First-principles data

r2SCAN + SOC run on BaGa4O7 (C2/c), hole-type charge carriers finished: Seebeck coefficient at 900 K (doping 1e+18 per cm³) = 732 μV/K, Seebeck coefficient at 900 K (doping 1e+19 per cm³) = 534 μV/K, Seebeck coefficient at 900 K (doping 1e+20 per cm³) = 334 μV/K, Seebeck coefficient at 900 K (doping 1e+21 per cm³) = 124 μV/K
r2SCAN + SOC run on BaSc2Si3O10 (P21/m), electrons in the conduction band (remark: The electrons are so heavy that they may hop rather than move in bands, which the calculation assumes) finished: Seebeck coefficient at 900 K (doping 1e+18 per cm³) = -873 μV/K, Seebeck coefficient at 900 K (doping 1e+19 per cm³) = -674 μV/K, Seebeck coefficient at 900 K (doping 1e+20 per cm³) = -476 μV/K, Seebeck coefficient at 900 K (doping 1e+21 per cm³) = -276 μV/K
r2SCAN + SOC run on silver triflate (R-3), hole-type charge carriers finished: Seebeck coefficient at 900 K (doping 1e+18 per cm³) = 762 μV/K, Seebeck coefficient at 900 K (doping 1e+19 per cm³) = 564 μV/K, Seebeck coefficient at 900 K (doping 1e+20 per cm³) = 365 μV/K, Seebeck coefficient at 900 K (doping 1e+21 per cm³) = 163 μV/K
r2SCAN + SOC run on LaF3 (P-3c1), electrons (remark: The electrons are so heavy that they may hop rather than move in bands, which the calculation assumes) finished: Seebeck coefficient at 900 K (doping 1e+18 per cm³) = -933 μV/K, Seebeck coefficient at 900 K (doping 1e+19 per cm³) = -734 μV/K, Seebeck coefficient at 900 K (doping 1e+20 per cm³) = -536 μV/K, Seebeck coefficient at 900 K (doping 1e+21 per cm³) = -337 μV/K
HSE06 + SOC run on tungsten trioxide (Cmcm), hole-type charge carriers finished: Seebeck coefficient at 900 K (doping 1e+18 per cm³) = 822 μV/K, Seebeck coefficient at 900 K (doping 1e+19 per cm³) = 623 μV/K, Seebeck coefficient at 900 K (doping 1e+20 per cm³) = 425 μV/K, Seebeck coefficient at 900 K (doping 1e+21 per cm³) = 228 μV/K
HSE06 + SOC run on KLi6TaO6 (R-3m), hole-type charge carriers finished: Seebeck coefficient at 900 K (doping 1e+18 per cm³) = 804 μV/K, Seebeck coefficient at 900 K (doping 1e+19 per cm³) = 606 μV/K, Seebeck coefficient at 900 K (doping 1e+20 per cm³) = 410 μV/K, Seebeck coefficient at 900 K (doping 1e+21 per cm³) = 233 μV/K
HSE06 + SOC run on La3BiO7 (Cmcm), electrons in the conduction band finished: Seebeck coefficient at 900 K (doping 1e+18 per cm³) = -592 μV/K, Seebeck coefficient at 900 K (doping 1e+19 per cm³) = -395 μV/K, Seebeck coefficient at 900 K (doping 1e+20 per cm³) = -206 μV/K, Seebeck coefficient at 900 K (doping 1e+21 per cm³) = -64 μV/K
r2SCAN + SOC run on CsLi2(OH)3 (P21/m), electrons in the conduction band finished: Seebeck coefficient at 900 K (doping 1e+18 per cm³) = -552 μV/K, Seebeck coefficient at 900 K (doping 1e+19 per cm³) = -355 μV/K, Seebeck coefficient at 900 K (doping 1e+20 per cm³) = -171 μV/K
HSE06 + SOC run on BaMgSiS4 (P21/m), hole-type charge carriers finished: Seebeck coefficient at 900 K (doping 1e+18 per cm³) = 714 μV/K, Seebeck coefficient at 900 K (doping 1e+19 per cm³) = 515 μV/K, Seebeck coefficient at 900 K (doping 1e+20 per cm³) = 317 μV/K, Seebeck coefficient at 900 K (doping 1e+21 per cm³) = 115 μV/K
r2SCAN + SOC run on lanthanum stannate (Fd-3m), hole-type charge carriers finished: Seebeck coefficient at 900 K (doping 1e+18 per cm³) = 808 μV/K, Seebeck coefficient at 900 K (doping 1e+19 per cm³) = 610 μV/K, Seebeck coefficient at 900 K (doping 1e+20 per cm³) = 412 μV/K, Seebeck coefficient at 900 K (doping 1e+21 per cm³) = 217 μV/K
HSE06 + SOC run on BaPtSi (P213), electrons finished: Seebeck coefficient at 900 K (doping 1e+18 per cm³) = 16 μV/K, Seebeck coefficient at 900 K (doping 1e+19 per cm³) = 16 μV/K, Seebeck coefficient at 900 K (doping 1e+20 per cm³) = 16 μV/K, Seebeck coefficient at 900 K (doping 1e+21 per cm³) = 7 μV/K
HSE06 + SOC run on MgZn2Se3 (Cc), electrons in the conduction band finished: Seebeck coefficient at 900 K (doping 1e+18 per cm³) = -406 μV/K, Seebeck coefficient at 900 K (doping 1e+19 per cm³) = -216 μV/K, Seebeck coefficient at 900 K (doping 1e+20 per cm³) = -74 μV/K
r2SCAN + SOC run on LaAgSnTe3 (P21/m), electrons in the conduction band (remark: The undoped crystal's own electrons and holes change the coefficient by 10 μV/K or more up to 10¹⁸ per cm³ at 900 K, and the second set's often at heavier doping and lower temperature too. Those values hang on the gap, and on giving electrons and holes the same relaxation time. r2SCAN usually makes a gap too narrow. HSE06 gives these bands a gap of 1.11 eV) finished: Seebeck coefficient at 900 K (doping 1e+18 per cm³) = -453 μV/K, Seebeck coefficient at 900 K (doping 1e+19 per cm³) = -482 μV/K, Seebeck coefficient at 900 K (doping 1e+20 per cm³) = -290 μV/K, Seebeck coefficient at 900 K (doping 1e+21 per cm³) = -113 μV/K
r2SCAN + SOC run on Ba2Mg2As3 (C2/m), hole-type charge carriers (remark: The undoped crystal's own electrons and holes change the coefficient by 10 μV/K or more up to 10¹⁸ per cm³ at 600 K and up to 10¹⁹ at 900 K, and the second set's often at heavier doping and lower temperature too. Those values hang on the gap, and on giving electrons and holes the same relaxation time. r2SCAN usually makes a gap too narrow) finished: Seebeck coefficient at 900 K (doping 1e+19 per cm³) = 261 μV/K, Seebeck coefficient at 900 K (doping 1e+20 per cm³) = 224 μV/K
r2SCAN + SOC run on CuAlTeS (I212121), hole-type charge carriers (remark: The undoped crystal's own electrons and holes change the coefficient by 10 μV/K or more up to 10¹⁸ per cm³ at 900 K, and the second set's often at heavier doping and lower temperature too. Those values hang on the gap, and on giving electrons and holes the same relaxation time. r2SCAN usually makes a gap too narrow. HSE06 gives these bands a gap of 1.65 eV) finished: Seebeck coefficient at 900 K (doping 1e+18 per cm³) = 747 μV/K, Seebeck coefficient at 900 K (doping 1e+19 per cm³) = 583 μV/K, Seebeck coefficient at 900 K (doping 1e+20 per cm³) = 387 μV/K, Seebeck coefficient at 900 K (doping 1e+21 per cm³) = 200 μV/K
r2SCAN + SOC run on Cs2AgTaS4 (Fddd), hole-type charge carriers finished: Seebeck coefficient at 900 K (doping 1e+18 per cm³) = 789 μV/K, Seebeck coefficient at 900 K (doping 1e+19 per cm³) = 590 μV/K, Seebeck coefficient at 900 K (doping 1e+20 per cm³) = 392 μV/K, Seebeck coefficient at 900 K (doping 1e+21 per cm³) = 195 μV/K
HSE06 + SOC run on Tl2PdSe2 (Pbam), electrons in the conduction band finished: Seebeck coefficient at 900 K (doping 1e+18 per cm³) = -85 μV/K, Seebeck coefficient at 900 K (doping 1e+19 per cm³) = -103 μV/K, Seebeck coefficient at 900 K (doping 1e+20 per cm³) = -205 μV/K, Seebeck coefficient at 900 K (doping 1e+21 per cm³) = -128 μV/K
HSE06 + SOC run on Sr3BiAs (Pmmn), electrons finished: Seebeck coefficient at 900 K (doping 1e+18 per cm³) = -577 μV/K, Seebeck coefficient at 900 K (doping 1e+19 per cm³) = -436 μV/K, Seebeck coefficient at 900 K (doping 1e+20 per cm³) = -263 μV/K, Seebeck coefficient at 900 K (doping 1e+21 per cm³) = -132 μV/K
HSE06 + SOC run on Ca4Sb2Te (I-42d), hole-type charge carriers finished: Seebeck coefficient at 900 K (doping 1e+18 per cm³) = 559 μV/K, Seebeck coefficient at 900 K (doping 1e+19 per cm³) = 363 μV/K, Seebeck coefficient at 900 K (doping 1e+20 per cm³) = 187 μV/K, Seebeck coefficient at 900 K (doping 1e+21 per cm³) = 57 μV/K
r2SCAN + SOC run on C6H4N10S2Zn (C2/c), electrons in the conduction band (remark: The undoped crystal's own electrons and holes change the coefficient by 10 μV/K or more up to 10¹⁸ per cm³ at 900 K, and the second set's often at heavier doping and lower temperature too. Those values hang on the gap, and on giving electrons and holes the same relaxation time. r2SCAN usually makes a gap too narrow. HSE06 gives these bands a gap of 2.39 eV) finished: Seebeck coefficient at 900 K (doping 1e+18 per cm³) = -712 μV/K, Seebeck coefficient at 900 K (doping 1e+19 per cm³) = -528 μV/K, Seebeck coefficient at 900 K (doping 1e+20 per cm³) = -329 μV/K, Seebeck coefficient at 900 K (doping 1e+21 per cm³) = -125 μV/K
r2SCAN + SOC run on MoNiP8 (P-31c), electrons in the conduction band (remark: The undoped crystal's own electrons and holes change the coefficient by 10 μV/K or more up to 10²⁰ per cm³ at 300 K, up to 10²¹ at 600 K and up to 10²¹ at 900 K, and the second set's often at heavier doping and lower temperature too. Those values, of which some even have their sign reversed, hang on the overlap, and on giving electrons and holes the same relaxation time. r2SCAN can close a real gap. HSE06 gives these bands no gap) finished: Seebeck coefficient at 900 K (doping 1e+18 per cm³) = 15 μV/K, Seebeck coefficient at 900 K (doping 1e+19 per cm³) = 14 μV/K, Seebeck coefficient at 900 K (doping 1e+20 per cm³) = 9 μV/K, Seebeck coefficient at 900 K (doping 1e+21 per cm³) = -30 μV/K
r2SCAN + SOC run on beta-magnesium silver antimonide, electrons in the conduction band (remark: The undoped crystal's own electrons and holes change the coefficient by 10 μV/K or more up to 10²¹ per cm³ at 300 K, up to 10²¹ at 600 K and up to 10²¹ at 900 K, and the second set's often at heavier doping and lower temperature too. Those values, of which some even have their sign reversed, hang on the overlap, and on giving electrons and holes the same relaxation time. r2SCAN can close a real gap. HSE06 gives these bands no gap) finished: Seebeck coefficient at 900 K (doping 1e+18 per cm³) = 15 μV/K, Seebeck coefficient at 900 K (doping 1e+19 per cm³) = 15 μV/K, Seebeck coefficient at 900 K (doping 1e+20 per cm³) = 12 μV/K, Seebeck coefficient at 900 K (doping 1e+21 per cm³) = -29 μV/K
HSE06 + SOC run on Cd2OS (Cmc21), electrons finished: Seebeck coefficient at 900 K (doping 1e+18 per cm³) = -400 μV/K, Seebeck coefficient at 900 K (doping 1e+19 per cm³) = -213 μV/K, Seebeck coefficient at 900 K (doping 1e+20 per cm³) = -76 μV/K
r2SCAN + SOC run on Ba2LaTaO6 (C2/m), electrons finished: Seebeck coefficient at 900 K (doping 1e+18 per cm³) = -742 μV/K, Seebeck coefficient at 900 K (doping 1e+19 per cm³) = -544 μV/K, Seebeck coefficient at 900 K (doping 1e+20 per cm³) = -348 μV/K, Seebeck coefficient at 900 K (doping 1e+21 per cm³) = -167 μV/K
r2SCAN + SOC run on CdBe2Se3 (Fdd2), electrons in the conduction band finished: Seebeck coefficient at 900 K (doping 1e+18 per cm³) = -524 μV/K, Seebeck coefficient at 900 K (doping 1e+19 per cm³) = -332 μV/K, Seebeck coefficient at 900 K (doping 1e+20 per cm³) = -175 μV/K, Seebeck coefficient at 900 K (doping 1e+21 per cm³) = -78 μV/K
HSE06 + SOC run on Ba2SiSe4 (P21/m), hole-type charge carriers finished: Seebeck coefficient at 900 K (doping 1e+18 per cm³) = 684 μV/K, Seebeck coefficient at 900 K (doping 1e+19 per cm³) = 486 μV/K, Seebeck coefficient at 900 K (doping 1e+20 per cm³) = 291 μV/K, Seebeck coefficient at 900 K (doping 1e+21 per cm³) = 117 μV/K
HSE06 + SOC run on In2Sn2O7 (Fd-3m), electrons in the conduction band finished: Seebeck coefficient at 900 K (doping 1e+18 per cm³) = -435 μV/K, Seebeck coefficient at 900 K (doping 1e+19 per cm³) = -243 μV/K, Seebeck coefficient at 900 K (doping 1e+20 per cm³) = -88 μV/K
HSE06 + SOC run on La2S3 (Pnma), electrons finished: Seebeck coefficient at 900 K (doping 1e+18 per cm³) = -530 μV/K, Seebeck coefficient at 900 K (doping 1e+19 per cm³) = -334 μV/K, Seebeck coefficient at 900 K (doping 1e+20 per cm³) = -151 μV/K
HSE06 + SOC run on CdZnTe2 (R3m), hole-type charge carriers finished: Seebeck coefficient at 900 K (doping 1e+18 per cm³) = 600 μV/K, Seebeck coefficient at 900 K (doping 1e+19 per cm³) = 404 μV/K, Seebeck coefficient at 900 K (doping 1e+20 per cm³) = 223 μV/K, Seebeck coefficient at 900 K (doping 1e+21 per cm³) = 81 μV/K
r2SCAN + SOC run on orthorhombic samarium fluoride, electrons in the conduction band finished: Seebeck coefficient at 900 K (doping 1e+18 per cm³) = -812 μV/K, Seebeck coefficient at 900 K (doping 1e+19 per cm³) = -614 μV/K, Seebeck coefficient at 900 K (doping 1e+20 per cm³) = -415 μV/K, Seebeck coefficient at 900 K (doping 1e+21 per cm³) = -218 μV/K
HSE06 + SOC run on Mg4B6O12S (I-43m), electrons finished: Seebeck coefficient at 900 K (doping 1e+18 per cm³) = -550 μV/K, Seebeck coefficient at 900 K (doping 1e+19 per cm³) = -353 μV/K, Seebeck coefficient at 900 K (doping 1e+20 per cm³) = -169 μV/K
r2SCAN + SOC run on strontium hydroxychloride (P63mc), electrons in the conduction band finished: Seebeck coefficient at 900 K (doping 1e+18 per cm³) = -525 μV/K, Seebeck coefficient at 900 K (doping 1e+19 per cm³) = -329 μV/K, Seebeck coefficient at 900 K (doping 1e+20 per cm³) = -150 μV/K